Computed values

With DFT (r2SCAN), we obtain for WCu3Al2 (space group P6_3/mmc) a cell volume V (Z = 2) of 158.3 Å³.
Calculations on PtAgCuAl5 (space group P3m1) with MACE-MPA-0 (machine-learned potential) yield a cell volume V (Z = 1) of 129.2 Å³ and a volume per atom of 16.15 Å³.
With WC, we obtain for BaSrPb2O6 (space group Fm-3m) a cell volume V of 638.0 Å³, a number of formula units Z of 4 and a volume per atom of 15.95 Å³.
Calculations on Lu5Cr6In11 (space group Amm2) with DFT (PBE) yield a cell volume V of 988.2 Å³ and a number of formula units Z of 2.
With PET-OMAD-S (machine-learned potential), we obtain for Ca2Pd6Ge3 (space group P-62m) a cell volume V of 197.0 Å³ and a number of formula units Z of 1.
With DFT (r2SCAN), we obtain for Au2AgZn (space group R-3m) a cell volume V (hexagonal axes) of 200.5 Å³ and a number of atoms in the cell of 12.
With DFT (PBE), we obtain for Zr2Ni7 (space group C2/m) a cell volume V of 234.0 Å³ and a number of formula units Z of 2.
Calculations on low-temperature tetragonal La2NiO4 with r2SCAN+U yield a cell volume V of 382.8 Å³ and a number of atoms in the cell of 28.